[r2SCAN meta-GGA] TiNiIrAl (F-43m), at 8 GPa: density of states within about 0.2 eV of the Fermi energy = 0.654 states/eV per atom, mean Fermi velocity ⟨vF⟩ = 3.724 10⁵ m/s